Computed values

When the hexagonal LaSeF (0001)/trigonal HfSe₂ (0001) interface is calculated with r2SCAN+rVV10, the work of separation is 0.203 J m-2, the shortest nearest-neighbour distance across the interface is 3.55 Å and the interface dipole potential step ΔV is -0.0102 eV.
When intermetallic TiMnGa₂ (P4/mmm, No. 123) is calculated with r²SCAN, the ε2^inter(0.5 eV) is 44, the ε2^inter(0.75 eV) is 34, the ε2^inter(1 eV) is 32, the ε2^inter(1.25 eV) is 21, the ε2^inter(1.5 eV) is 18 and the ε2^inter(2 eV) is 19.
We ran r²SCAN on intermetallic SrCaPdAg (F4̄3m, No. 216) and found that its orbital-resolved DOS at EF for Sr 4d (eV⁻¹ per Sr atom) is 0.80, its orbital-resolved DOS at EF for Ca 3d (eV⁻¹ per Ca atom) is 0.48, its orbital-resolved DOS at EF for Pd 4d (eV⁻¹ per Pd atom) is 0.093 and its orbital-resolved DOS at EF for Ag 4d (eV⁻¹ per Ag atom) is 0.020.
When holes in ZnAl2Se2S2 (C2) is calculated with r2SCAN + spin-orbit coupling, the thermopower S with 1e+18 carriers/cm³ at 900 K is 758 uV/K, the thermopower S with 1e+19 carriers/cm³ at 900 K is 560 uV/K, the thermopower S with 1e+20 carriers/cm³ at 900 K is 362 uV/K and the thermopower S with 1e+21 carriers/cm³ at 900 K is 167 uV/K.
We ran r2SCAN + spin-orbit coupling on calcium platinum iridium oxide (CaPtIrO₆) (P3̄1c, No. 163) (remark: may be wrong, to judge by measurements) and found that its E_MCA is 23 meV per magnetic atom.
We ran r²SCAN on Rb₃NaB₂O₆ (P3̄m1, No. 164) and found that its cell volume per atom is 17.3 Å3/atom.
When Pb3TiO6 (Cmc21) is calculated with r2SCAN+rVV10, the cell volume per atom is 15.2 Å3/atom.
When magnesium hafnium indium nitride (MgHf₄InN₂) (P6̄m2, No. 187) is calculated with r²SCAN (remark: metallic, and in good metals electrons carry most of the heat), the electron thermal conductivity ke at room temperature (WF law) is 15 W/m-K, the ratio of bulk to shear moduli (K/G) is 1.55, the compressional wave velocity is 4.84 km s⁻¹, the vt is 2.85 km s⁻¹, the average speed of sound is 3.16 km s⁻¹, the Debye temperature θD is 366 K and the minimum lattice thermal conductivity is 0.89 W/m-K.
When intermetallic Y₄Pt₃Cu (Pmm2, No. 25) is calculated with r²SCAN, the perceptual lightness L* is 72, the a* (CIELAB colour) is 2, the CIE b* is -3 and the chroma C* is 3.
When Ca6MgAg5 (P2/m) is calculated with r²SCAN, the spectral width of the indefinite-permittivity range is 0.00 eV and the mean imaginary dielectric constant ε₂ due to interband transitions at wavelengths of 800 to 2500 nm is 7.8.
We ran r²SCAN on Cd₃Hg₂Se₄Te (Imm2, No. 44) (+2% biaxial strain parallel to (100)) and found that its longest Cd bond length in the first coordination shell is 2.826 Å and its perpendicular strain ε⊥ along the (100) normal is -1.897 %.
When intermetallic SrMgAuSn₂ (I4̄m2, No. 119) is calculated with r²SCAN, the enthalpy of formation is -0.56 eV atom⁻¹.
We ran HSE06 on interstitial Al in GaAl3N4 (P-43m) and found that its (2+/3+) level relative to the valence band maximum is 3.50 eV, its (2+/3+) level's depth below the conduction band minimum is 1.13 eV, its (-/0) level relative to the valence band maximum is 4.30 eV and its (-/0) level's depth below the conduction band minimum is 0.33 eV.
When Ni₂LiP₃O₁₀ (P2₁/m, No. 11) is calculated with r2SCAN+U, the energy above the hull (EAH) is 0.0 meV atom⁻¹ and the theoretical density is 3.69 g/cm^3.
We ran r²SCAN on intermetallic Mg₂Ir₃Sn (P3̄m1, No. 164) and found that its per-atom electron population of the occupied Ir(5d) states is 8.4, its centroid of the occupied Ir 5d PDOS (EF = 0) is -2.58 eV, its per-atom electron population of the occupied Sn(5s) states is 1.3, its centroid of the occupied Sn 5s PDOS (EF = 0) is -8.95 eV, its per-atom electron population of the occupied Sn(5p) states is 2.9 and its centroid of the occupied Sn 5p PDOS (EF = 0) is -4.65 eV.
We ran r²SCAN on Hf5CuSb3 (P63/mcm) and found that its upper limit of the phonon spectrum is 214 cm⁻¹, its DOS-weighted average phonon frequency ωav is 130 cm⁻¹, its Debye temp. (from avg. phonon frequency) is 249 K, its widest gap in the phonon density of states is 0 cm⁻¹, its zero-point energy is 24.1 meV atom⁻¹ and its specific heat at constant volume at 298 K is 0.164 kJ/(kg K).
When lanthanum silver copper fluoride (LaAgCu₂F₈) (I4̄, No. 82) is calculated with HSE06, the highest Cu on-site moment magnitude within atom-centered spheres is 0.81 Bohr magnetons.
When intermetallic MnFeRuAl (F4̄3m, No. 216) is calculated with r²SCAN, the nearest-neighbour bond length d(Fe–Al) is 2.56 Å, the nearest-neighbour bond length d(Mn–Fe) is 2.56 Å and the nearest-neighbour bond length d(Ru–Al) is 2.56 Å.
We ran r2SCAN with HSE06 band edges on antimony on the germanium site in cadmium germanium phosphide chalcopyrite and found that its spectral width of the emission at room temperature (h⁺ capture, initial q = 0) is 0.32 eV.
When copper zinc silicide (Cu₂ZnSi) (R3m, No. 160) is calculated with r²SCAN, the mean net atomic charge of Cu from Bader analysis is -0.08 e, the mean net atomic charge of Zn from Bader analysis is 0.10 e and the mean net atomic charge of Si from Bader analysis is 0.07 e.
When LaAm₄O₁₀B₃ (Cm, No. 8) is calculated with r²SCAN, the μ0M is 1.25 T and the spin polarization at the Fermi level is 100 %.
When palladium platinum silver boride (Pd₂PtAgB) (P4/mmm, No. 123) is calculated with r²SCAN, the mean net atomic charge of Pd from Bader analysis is -0.02 e, the mean net atomic charge of Pt from Bader analysis is -0.37 e, the mean net atomic charge of Ag from Bader analysis is 0.22 e and the mean net atomic charge of B from Bader analysis is 0.19 e.
When LaNiCu2 (Cmcm) is calculated with r²SCAN, the per-atom electron population of the occupied La(5d) states is 2.5, the centroid of the occupied La 5d PDOS (EF = 0) is -2.52 eV, the per-atom electron population of the occupied La(4f) states is 0.2, the centroid of the occupied La 4f PDOS (EF = 0) is -1.97 eV, the per-atom electron population of the occupied Ni(3d) states is 8.9 and the centroid of the occupied Ni 3d PDOS (EF = 0) is -1.76 eV.
When andalusite (Al₂SiO₅) is calculated with r²SCAN, the principal EFG component Vzz at the Si site is 1.83 ×10²¹ V/m² and the ηQ(Si) is 0.52.